| compound | symmetry | functional | result |
|---|---|---|---|
| In3S2 | No. 12 | r²SCAN | unit cell volume 568.8 Å³; number of atoms in the cell 20 |
| zinc tin nitride | No. 187 | optB88-vdW | unit cell volume (4 atoms) 57.25 Å³ |
| InPd2Zn | No. 123 | GGA-PBEsol | unit cell volume 61.70 Å³; number of formula units Z 1; volume per atom 15.42 Å³ |
| lithium manganese phosphate | No. 62 | GGA-PBE | unit cell volume 309.5 Å³; number of formula units Z 4 |